Simulation summary

CaTiCl5 [C2/c]; GGA-PBE; cell volume V: 713.4 Å³; number of atoms in the cell: 28; volume per atom: 25.48 Å³
orthorhombic lithium thallium boride (Li5TlB4) [Pmm2, orthorhombic]; r2SCAN meta-GGA; volume of the conventional unit cell: 131.3 Å³; number of formula units Z: 1; volume per atom: 13.13 Å³
triclinic C14H16Cu2N8S4 [P-1, triclinic]; r2SCAN+rVV10; unit cell volume (44 atoms): 469.3 Å³
orthorhombic Co4Nb3B5C2 [Cmcm, orthorhombic]; GGA-PBE; unit cell volume: 520.8 Å³; number of atoms in the cell: 56; volume per atom: 9.300 Å³
monoclinic cobalt iron ruthenium sulfide (Co2FeRuS5) [C2/m, monoclinic]; r2SCAN+rVV10; volume of the unit cell: 541.1 Å³; number of atoms in the cell: 36
trigonal zirconium tin sulfide (ZrSn2S6) [P-31m, trigonal]; DFT-LDA; unit cell volume: 196.4 Å³; number of atoms in the cell: 9
Si8O17 [Imm2]; r2SCAN meta-GGA; unit cell volume: 2700 Å³; number of formula units Z: 6
trigonal intermetallic CoAuCu4Sn6 [P-3m1, trigonal]; GGA-PBEsol; cell volume: 222.5 Å³; number of formula units Z: 1; volume per atom: 18.54 Å³